r²SCAN with HSE06 band edges run on hexagonal SrHfSi3O9 in P-6c2, No. 188, phosphorus on the silicon site (PSi), defect formation energy minimized over growth conditions finished: defect formation energy ΔHD,q (q = +1, EF = EV) = -2.89 eV, defect formation energy ΔHD,q (q = -1, EF = EV) = 7.19 eV
r²SCAN+rVV10 with HSE06 band edges run on tetragonal CuInGeSe4 in I-4, No. 82, fluorine on the selenium site (FSe), defect formation energy minimized over growth conditions finished: defect formation energy ΔHD,q (q = +1, EF = EV) = 0.69 eV, defect formation energy ΔHD,q (q = 0, EF = EV) = 1.89 eV, defect formation energy ΔHD,q (q = -1, EF = EV) = 2.58 eV
r²SCAN+rVV10 with HSE06 band edges run on ottemannite Sn2S3 in Pnma, Cl on S's site, site 4c at 0.28 0.25 0.71, in the growth that favours it most (remark: further charges may be stable) finished: defect formation energy ΔHD,q (q = +1, EF = EV) = -0.17 eV, defect formation energy ΔHD,q (q = 0, EF = EV) = 0.82 eV, defect formation energy ΔHD,q (q = -1, EF = EV) = 1.75 eV
r²SCAN with HSE06 band edges run on half-Heusler ScAuSn in F-43m, Sb on Sn's site, in the growth that favours it most finished: defect formation energy ΔHD,q (q = +1, EF = EV) = -0.08 eV, defect formation energy ΔHD,q (q = 0, EF = EV) = 0.21 eV
r²SCAN with HSE06 band edges run on MgB2C2 in Cmce, interstitial Mg, in the growth that favours it most (remark: further charges may be stable) finished: defect formation energy ΔHD,q (q = +2, EF = EV) = -1.72 eV, defect formation energy ΔHD,q (q = +1, EF = EV) = -0.16 eV
r²SCAN with HSE06 band edges run on CaCrO4 in I41/amd, Dy on Ca's site, in the growth that favours it most (remark: further charges may be stable; Its formation energy is below zero at every Fermi level, so either the crystal takes up this defect in bulk, or a competing phase that would limit it isn't listed) finished: defect formation energy ΔHD,q (q = +1, EF = EV) = -2.72 eV, defect formation energy ΔHD,q (q = 0, EF = EV) = -0.15 eV
r²SCAN+rVV10 with HSE06 band edges run on CsLiHgTe2 in I-4m2, interstitial Te, in the growth that favours it most finished: defect formation energy ΔHD,q (q = +4, EF = EV) = 1.95 eV, defect formation energy ΔHD,q (q = +3, EF = EV) = 1.51 eV, defect formation energy ΔHD,q (q = +2, EF = EV) = 1.04 eV, defect formation energy ΔHD,q (q = +1, EF = EV) = 1.18 eV, defect formation energy ΔHD,q (q = 0, EF = EV) = 1.53 eV, defect formation energy ΔHD,q (q = -1, EF = EV) = 3.52 eV
r²SCAN with HSE06 band edges run on monoclinic BaTi5O11 in P2_1/c, No. 14, potassium on the barium site (KBa), defect formation energy minimized over growth conditions finished: defect formation energy ΔHD,q (q = +3, EF = EV) = -1.73 eV, defect formation energy ΔHD,q (q = -1, EF = EV) = 2.92 eV
r²SCAN with HSE06 band edges run on trigonal BaZnO2 in P3_121, No. 152, interstitial oxygen (O_i), defect formation energy minimized over growth conditions finished: defect formation energy ΔHD,q (q = +2, EF = EV) = 1.91 eV, defect formation energy ΔHD,q (q = +1, EF = EV) = 1.67 eV, defect formation energy ΔHD,q (q = 0, EF = EV) = 1.61 eV, defect formation energy ΔHD,q (q = -1, EF = EV) = 3.09 eV, defect formation energy ΔHD,q (q = -2, EF = EV) = 4.92 eV
r²SCAN with HSE06 band edges run on ZnS in P3m1, S on Zn's site, site 1b at 1/3 2/3 0.13, in the growth that favours it most finished: defect formation energy ΔHD,q (q = +2, EF = EV) = 1.27 eV, defect formation energy ΔHD,q (q = +1, EF = EV) = 1.62 eV, defect formation energy ΔHD,q (q = 0, EF = EV) = 2.38 eV, defect formation energy ΔHD,q (q = -1, EF = EV) = 4.34 eV, defect formation energy ΔHD,q (q = -2, EF = EV) = 6.35 eV
r²SCAN+rVV10 with HSE06 band edges run on orthorhombic WMoS4 in Cmm2, No. 35, tungsten-on-molybdenum antisite (WMo), defect formation energy minimized over growth conditions finished: defect formation energy ΔHD,q (q = 0, EF = EV) = 0.04 eV
r²SCAN with HSE06 band edges run on hexagonal perovskite Ba5Ta4O15, vanadium on the tantalum site, 2c site (0, 0, 0.31), most favorable growth conditions for this defect finished: defect formation energy ΔHD,q (q = -1, EF = EV) = 4.36 eV
r²SCAN with HSE06 band edges run on AgMgAsO4 in I-4, Ag on Mg's site, in equilibrium with the phases into which the crystal would decompose (remark: further charges may be stable) finished: defect formation energy ΔHD,q (q = -1, EF = EV) = 2.98 eV
r²SCAN with HSE06 band edges run on BaZn2(AsO4)2 in P21/c, F on O's site, site 4e at 0.44 0.64 0.62, in the growth that favours it most finished: defect formation energy ΔHD,q (q = +1, EF = EV) = -1.76 eV, defect formation energy ΔHD,q (q = 0, EF = EV) = 1.78 eV, defect formation energy ΔHD,q (q = -1, EF = EV) = 4.71 eV
r²SCAN+rVV10 with HSE06 band edges run on monoclinic Al4SnSe7 in Pc, No. 7, fluorine on the selenium site (FSe), lattice site 2a (0.37 0.42 0.69), growth environment most favourable for its incorporation (remark: further charges may be stable) finished: defect formation energy ΔHD,q (q = +1, EF = EV) = -0.21 eV, defect formation energy ΔHD,q (q = -1, EF = EV) = 4.34 eV
r²SCAN+rVV10 with HSE06 band edges run on chalcopyrite InAlAs2 in I-42d, In vacancy, in the growth that favours it most (remark: further charges may be stable) finished: defect formation energy ΔHD,q (q = +1, EF = EV) = 2.56 eV, defect formation energy ΔHD,q (q = 0, EF = EV) = 3.74 eV, defect formation energy ΔHD,q (q = -1, EF = EV) = 4.00 eV, defect formation energy ΔHD,q (q = -2, EF = EV) = 4.58 eV, defect formation energy ΔHD,q (q = -3, EF = EV) = 5.74 eV
r²SCAN with HSE06 band edges run on brookite TiO2 in Pbca, No. 61, carbon on the oxygen site (CO), 8c site (0.18, 0.51, 0.35), most favorable growth conditions for this defect (remark: further charges may be stable) finished: defect formation energy ΔHD,q (q = +4, EF = EV) = -7.93 eV, defect formation energy ΔHD,q (q = 0, EF = EV) = 4.08 eV, defect formation energy ΔHD,q (q = -1, EF = EV) = 6.93 eV, defect formation energy ΔHD,q (q = -2, EF = EV) = 9.51 eV
r²SCAN+rVV10 with HSE06 band edges run on monoclinic Pb2Ti3O8 in C2/m, No. 12, aluminum on the titanium site (AlTi), lattice site 2a (0 0 0), growth environment most favourable for its incorporation finished: defect formation energy ΔHD,q (q = +1, EF = EV) = 0.75 eV
r²SCAN+rVV10 with HSE06 band edges run on tetragonal BaAl2Te4 in P4/nbm, No. 125, interstitial hydrogen (H_i), defect formation energy minimized over growth conditions finished: defect formation energy ΔHD,q (q = +1, EF = EV) = 0.84 eV, defect formation energy ΔHD,q (q = 0, EF = EV) = 2.34 eV, defect formation energy ΔHD,q (q = -1, EF = EV) = 3.85 eV
r²SCAN+rVV10 with HSE06 band edges run on CdAlAsSe in R3m, Mg on Al's site, in the growth that favours it most finished: defect formation energy ΔHD,q (q = 0, EF = EV) = 1.76 eV, defect formation energy ΔHD,q (q = -1, EF = EV) = 1.83 eV
r²SCAN with HSE06 band edges run on orthorhombic LiTaO3 in Pnma, No. 62, fluorine on the oxygen site (FO), 4c site (0.39, 0.25, 0.69), most favorable growth conditions for this defect (remark: further charges may be stable) finished: defect formation energy ΔHD,q (q = +1, EF = EV) = -2.97 eV, defect formation energy ΔHD,q (q = 0, EF = EV) = 1.04 eV
r²SCAN with HSE06 band edges run on Li5AlO4 in Pbca, Al on Li's site, site 8c at 0.1 0.14 0.13, in the growth that favours it most (remark: further charges may be stable) finished: defect formation energy ΔHD,q (q = +2, EF = EV) = -6.63 eV, defect formation energy ΔHD,q (q = +1, EF = EV) = -1.63 eV, defect formation energy ΔHD,q (q = 0, EF = EV) = 3.97 eV
r²SCAN with HSE06 band edges run on cubic Y2O3, interstitial gold (Au_i), defect formation energy minimized over growth conditions (remark: further charges may be stable) finished: defect formation energy ΔHD,q (q = 0, EF = EV) = 5.68 eV
r²SCAN with HSE06 band edges run on hexagonal YF3 in P6_3/m, No. 176, hafnium on the yttrium site (HfY), defect formation energy minimized over growth conditions finished: defect formation energy ΔHD,q (q = +1, EF = EV) = -6.66 eV, defect formation energy ΔHD,q (q = 0, EF = EV) = 1.76 eV, defect formation energy ΔHD,q (q = -2, EF = EV) = 20.46 eV, defect formation energy ΔHD,q (q = -3, EF = EV) = 30.76 eV
r²SCAN with HSE06 band edges run on monoclinic La2MgPtO6 in P2_1/c, No. 14, nitrogen on the oxygen site (NO), 4e (0.26, 0.71, 0.04), under optimal growth conditions for forming this defect finished: defect formation energy ΔHD,q (q = 0, EF = EV) = 3.82 eV, defect formation energy ΔHD,q (q = -1, EF = EV) = 5.57 eV
r²SCAN with HSE06 band edges run on trigonal Ca3Al3NbSi2O14 in P321, No. 150, phosphorus on the silicon site (PSi), defect formation energy minimized over growth conditions finished: defect formation energy ΔHD,q (q = +1, EF = EV) = -3.45 eV, defect formation energy ΔHD,q (q = 0, EF = EV) = 0.93 eV, defect formation energy ΔHD,q (q = -1, EF = EV) = 6.45 eV
r²SCAN with HSE06 band edges run on chalcopyrite CuGaSe2 in I-42d, No. 122, magnesium on the copper site (MgCu), defect formation energy minimized over growth conditions (remark: further charges may be stable) finished: defect formation energy ΔHD,q (q = +1, EF = EV) = -0.27 eV, defect formation energy ΔHD,q (q = 0, EF = EV) = 1.07 eV
r²SCAN with HSE06 band edges run on beta-Ga2Se3 in Cc, Ga on Se's site, site 4a at 0.13 0.41 0.36, in the growth that favours it most (remark: further charges may be stable) finished: defect formation energy ΔHD,q (q = +3, EF = EV) = 0.75 eV, defect formation energy ΔHD,q (q = +1, EF = EV) = 1.06 eV, defect formation energy ΔHD,q (q = 0, EF = EV) = 2.32 eV, defect formation energy ΔHD,q (q = -1, EF = EV) = 3.79 eV, defect formation energy ΔHD,q (q = -2, EF = EV) = 6.16 eV
r²SCAN+rVV10 with HSE06 band edges run on rhombohedral K3Au3Sb2 in R-3m, No. 166, tellurium on the antimony site (TeSb), defect formation energy minimized over growth conditions finished: defect formation energy ΔHD,q (q = +1, EF = EV) = -0.24 eV, defect formation energy ΔHD,q (q = 0, EF = EV) = 1.14 eV, defect formation energy ΔHD,q (q = -1, EF = EV) = 2.64 eV
r²SCAN with HSE06 band edges run on rock-salt YN in Fm-3m, La on Y's site, in the growth that favours it most finished: defect formation energy ΔHD,q (q = 0, EF = EV) = 0.56 eV
r²SCAN+rVV10 with HSE06 band edges run on tetragonal MgCd2ZnSe4 in I-4, No. 82, aluminum on the magnesium site (AlMg), defect formation energy minimized over growth conditions finished: defect formation energy ΔHD,q (q = +1, EF = EV) = -1.66 eV, defect formation energy ΔHD,q (q = 0, EF = EV) = 0.55 eV
r²SCAN with HSE06 band edges run on orthorhombic Ba2SrO3 in Immm, No. 71, nitrogen on the oxygen site (NO), 2d position, fractional coordinates 0.5, 0, 0.5, optimal growth conditions for forming this defect finished: defect formation energy ΔHD,q (q = 0, EF = EV) = 1.19 eV, defect formation energy ΔHD,q (q = -1, EF = EV) = 3.40 eV